- Fe₃MoSi₂ [P4/mmm]: PET-OMat-S (machine-learned potential) maximum zone-centre phonon frequency ω_max of the modelled cell 432.4 cm-1
- LaAuSbH [P3m1]: PBEsol maximum zone-centre phonon frequency ω_max of the modelled cell 1314 cm-1
- Zr₂TeSe₆ [C2/m]: r2SCAN maximum zone-centre phonon frequency ω_max of the modelled cell 244.3 cm-1
- GaIn₅P₄As₂ [P1]: HSE06 maximum zone-centre phonon frequency ω_max of the modelled cell 337.0 cm-1, excess enthalpy over a mechanical mixture of C222 Ga₃P₂As and C222 In₃P₂As 9.976 meV/atom